RbLiTe (rubidium lithium telluride) (space group P4/nmm, tetragonal), temperature: 300 / Boltzmann equation in PET-MAD, on a structure that the potential relaxed and DFT didn't / directionally averaged lattice contribution to the thermal conductivity at 300 K (MLFF + BTE): 2.19 W m⁻¹ K⁻¹ / BTE-calculated κ_latt in the direction of easiest heat flow at 300 K (ML interatomic potential): 2.64 W m⁻¹ K⁻¹ / smallest principal value of the MLIP-based BTE lattice thermal conductivity tensor at 300 K: 1.28 W m⁻¹ K⁻¹ / ratio of largest to smallest principal lattice thermal conductivity at 300 K from the phonon Boltzmann equation with a machine-learnt potential: 2.07 / mean lattice contribution to the thermal conductivity at 300 K with all elements monoisotopic (Boltzmann equation, machine-learnt potential): 2.23 W m⁻¹ K⁻¹ / MLIP-BTE average phonon linewidth normalized by frequency at 300 K: 3.2 %